DFT results

r2SCAN run on Al2Te2IBr (Cm) finished: Tr(ε∞)/3 = 4.40, average total dielectric constant (electronic + ionic) = 6.0, mean polar phonon frequency = 25 meV, average phonon energy = 20 meV